## FSiSr [R-3m]
DFT (PBEsol) results
cell volume (hexagonal axes): 354.7 Å³
number of formula units Z: 6

## Hf2S4Se6Sn3 [P3m1]
optB86b-vdW results
cell volume: 367.9 Å³
number of formula units Z: 1
volume per atom: 24.53 Å³

## BBe2N4P [Pc]
r2SCAN meta-GGA results
cell volume: 116.0 Å³
number of atoms in the cell: 16

## Ta3Nb2CrC6 [P3m1]
DFT (PBEsol) results
cell volume: 127.0 Å³
number of atoms in the cell: 12

## HgMgSe2 [R3m]
vdW-DF results
cell volume (hexagonal axes): 362.5 Å³
number of formula units Z: 3

## Al7Fe2NiRu4 [C2/m]
PET-OMat-S (machine-learned potential) results
cell volume (Z = 2): 363.3 Å³

## As4Cd5Mg [P-42m]
PET-OMAD-S (machine-learned potential) results
cell volume: 251.0 Å³
number of formula units Z: 1

## Hf4S [Pm-3m]
r2SCAN+rVV10 results
cell volume: 107.4 Å³
number of atoms in the cell: 5

## Ge2I4LaY3 [Pm]
PET-OMAD-S+D3(BJ) (machine-learned potential) results
cell volume: 303.9 Å³
number of formula units Z: 1
volume per atom: 30.39 Å³

## Ba2CeN6Ta2 [I4/mmm]
r2SCAN meta-GGA results
cell volume: 350.0 Å³
number of atoms in the cell: 22

## IrNbPb [F-43m]
DFT-LDA results
cell volume: 238.2 Å³
number of atoms in the cell: 12

## Al2Se3 [Cc]
HSE06 hybrid DFT results
cell volume (20 atoms): 509.2 Å³

## Li3As [P63/mmc]
RPBE+D3 results
cell volume (Z = 2): 123.6 Å³

## Si3CGe2 [I-4m2]
DFT (PBEsol) results
cell volume (Z = 2): 203.5 Å³
volume per atom: 16.96 Å³

## AlLiPd2 [I4/mmm]
r2SCAN meta-GGA results
cell volume: 107.0 Å³
number of formula units Z: 2

## PbFCl-type BiBrO
DFT-LDA results
cell volume (6 atoms): 120.3 Å³
volume per atom: 20.04 Å³